DFT results

formula	symmetry	method	result
Na2FeO4	#63	r2SCAN+U	volume of the unit cell 374.6 Å³; number of formula units Z 4
SrCa5O6	#12	r²SCAN	cell volume V (Z = 2) 343.9 Å³
InAl3P4	P3m1	GFN1-xTB (tight binding)	unit-cell volume (8 atoms) 181.9 Å³; volume per atom 22.74 Å³
Hf2MnRh	#123	GGA-PBEsol	cell volume V (Z = 1) 63.63 Å³
Cs3Ag3As2	#166	DFT-LDA	cell volume V (hexagonal axes, 24 atoms) 719.1 Å³
Zn2As2S	P2221	r2SCAN+rVV10	unit cell volume 222.5 Å³; number of atoms in the cell 10
AgGe2As3	Cc	HSE	cell volume V (24 atoms) 573.5 Å³
KMoF6	#132	GGA-PBE	volume of the conventional unit cell (16 atoms) 285.4 Å³
Zr2TaSn	#63	HSE	unit cell volume (16 atoms) 333.9 Å³; volume per atom 20.87 Å³
Ca2MgHg4Ga3	#115	r²SCAN	cell volume V 228.8 Å³; number of atoms in the cell 10; volume per atom 22.88 Å³
MnHfF6	P-1	PET-OMat-S (machine-learned potential)	cell volume V 142.2 Å³; number of atoms in the cell 8
Mg2NiP2	#139	r2SCAN+rVV10	unit cell volume (Z = 4) 316.2 Å³